First-principles data

Compound, Space group, Method, Remark, Result
MgPt2Ni, C2/m, PBEsol+SOC, -, total magnetic moment 0.43 μB/formula unit
Co2GaBiO6, R3, rSCAN, not the ground state, net moment per formula unit 3.59 μB
Sc2BCl, R-3m, r2SCAN+rVV10, -, total spin moment 0.00 μB per formula unit
La2YCuO5, P31m, DFT (r2SCAN), -, total spin moment 0.00 μB per formula unit
Sc12AgAl3, P4/mmm, DFT (r2SCAN), -, total spin moment 6.71 μB per formula unit
antiperovskite Co3ZnN, -, revPBE, -, magnetic moment 3.10 μB per formula unit
CsK8Br, I4/mmm, optB86b-vdW, -, total magnetic moment per formula unit 0.00 μB
MoVS2Se2, P3m1, DFT (r2SCAN), another spin order may be lower, net magnetisation 0.91 μB per formula unit